r2SCAN+U predicts that cubic Rb<sub>2</sub>CoCl<sub>6</sub> [Fm-3m, #225] has a formation energy per atom of -1.30 eV/atom.

r2SCAN+rVV10 predicts that monoclinic KTaTe<sub>2</sub> [P2<sub>1</sub>/m, #11] has a theoretical density of 7.10 g/cm³, an energy relative to competing phases of 88 meV/atom, a cohesive energy E<sub>c</sub> of 4.23 eV/atom and an electronic DOS g(E<sub>F</sub>) of 0.22 per eV per atom.

r2SCAN+rVV10 predicts that Ba2BiI [R-3m] has a cell volume per atom of 46.1 A^3/atom.

r2SCAN+rVV10 predicts that tetragonal BaLaBi [I4/mmm, #139] (remark: the magnetic order is undecided) has a net magnetic moment μ of 0.28 μB/atom.